First-principles data

compound  symmetry  system  method  cubic forces at classical thermal displacements percent of harmonic  four phonon percent of heat carrying phonons scattering  tunnelling percent of conductivity
ZnAl2SeS3  P1  T = 600 K  r2SCAN meta-GGA  24  12  2